Ga2MnNi2 (P-3m1) by r2SCAN meta-GGA → energy above hull 72 meV/atom, cohesive energy 3.96 eV/atom, states at Fermi level 0.40 per eV per atom, unenhanced Sommerfeld coefficient 4.65 mJ/(mol K²), density 7.54 g/cm³
Zr2CoN2 (I4/mmm) by PBEsol+DMFT → electronic heat capacity coefficient γ 9.765 mJ/(mol K²)
Al4Cu3NiY2 (P-4m2) by r2SCAN meta-GGA → energy above hull 62 meV/atom, cohesive energy 4.37 eV/atom, states at Fermi level 0.52 per eV per atom, unenhanced Sommerfeld coefficient 12.3 mJ/(mol K²), density 5.26 g/cm³
AgCuSr2 (Amm2) by r2SCAN meta-GGA → energy above hull 36 meV/atom, cohesive energy 2.74 eV/atom, states at Fermi level 0.59 per eV per atom, unenhanced Sommerfeld coefficient 5.52 mJ/(mol K²), density 4.80 g/cm³
GaLaSi (P3m1) by r2SCAN meta-GGA → energy above hull 10 meV/atom, cohesive energy 4.61 eV/atom, states at Fermi level 0.24 per eV per atom, unenhanced Sommerfeld coefficient 1.68 mJ/(mol K²), density 5.78 g/cm³
Eu7Cl2F12 (P-6) by r2SCAN meta-GGA → isochoric heat capacity (50 K) 132 J/(mol K), isochoric heat capacity (100 K) 296 J/(mol K), isochoric heat capacity (200 K) 439 J/(mol K), isochoric heat capacity (298 K) 481 J/(mol K), isochoric heat capacity (600 K) 512 J/(mol K), isochoric heat capacity (1000 K) 521 J/(mol K)
CuNbSbSi (Cmcm) by PET-MAD, harmonic, on a structure that the potential relaxed and DFT didn't → ratio of the lowest phonon gap's upper edge to its lower (1 if there is no gap) by a learned potential 1, zero-point energy by a learned potential 36.7 meV per atom, vibrational entropy at 298 K by a learned potential 117.2 J/(mol K)
PtRu2Y3 (P4/mmm), on the lattice of Y3Ru2Ni by PBEsol+DMFT → electronic heat capacity coefficient γ 5.538 mJ/(mol K²)